DFT results

a dielectric-dependent hybrid with spin–orbit coupling gives the junction between LaScO3 and Ba0.5Pb0.5TiO3 (substrate: LaScO3(001)) (remark: this method failed a lab check: barrier for electrons) an electron barrier from the first layer into the second of -2.785 eV.

HSE06 with spin–orbit coupling predicts that Si0.09375Ge0.875Sn0.03125/Ge on Ge(001) has an electron barrier from the first layer into the second of 0.009 eV, a hole barrier from the first layer into the second of -0.025 eV, a theoretical first layer's gap of 0.732 eV and a theoretical second layer's gap of 0.716 eV.

a dielectric-dependent hybrid with spin–orbit coupling gives KTa0.5Sb0.5O3/Y0.5Bi0.5ScO3 on NdScO3(001) (remark: this method failed a lab check: barrier for electrons) an electron barrier from the first layer into the second of 0.561 eV.

a dielectric-dependent hybrid with spin–orbit coupling predicts that the junction between K0.5Ag0.5Nb0.5Sb0.5O3 and KNbO3 (substrate: SrTiO3(001)) (remark: this method failed a lab check: barrier for electrons) has an electron barrier from the first layer into the second of -1.099 eV.

a dielectric-dependent hybrid with spin–orbit coupling gives the junction between β-(Al0.625Ga0.375)2O3 and β-(Al0.375Ga0.625)2O3 (substrate: β-(Al0.625Ga0.375)2O3(010)) an electron barrier from the first layer into the second of -0.563 eV, a theoretical first layer's gap of 6.737 eV and a theoretical second layer's gap of 6.104 eV.

HSE06 with spin–orbit coupling gives the junction between Zn0.25Cd0.75S0.5Te0.5 and Cd0.9375Mg0.0625S0.75Te0.25 (substrate: GaSb(001)) an electron barrier from the first layer into the second of -0.217 eV, a hole barrier from the first layer into the second of 0.247 eV, a theoretical first layer's gap of 1.455 eV and a theoretical second layer's gap of 1.485 eV.